| Crystal | Space group | System | Theory | Reflectance (589 nm) [%] | Optical constant n at 589 nm | Extinction coefficient k at 589 nm | Optical constant n at 193 nm | Extinction coefficient k at 193 nm |
|---|---|---|---|---|---|---|---|---|
| WC-type RuB | - | P = 3 GPa | PBEsol | 44.55 | 3.606 | 2.190 | 2.351 | 2.049 |
| Sc3As2Se | P-3m1 | - | r2SCAN | 32.93 | 3.096 | 1.299 | 1.846 | 1.790 |
| Pd2Cu2Sn | C2/m | +1% biaxial strain in the (001) plane | PBEsol | 56.38 | 1.789 | 2.937 | 1.573 | 1.801 |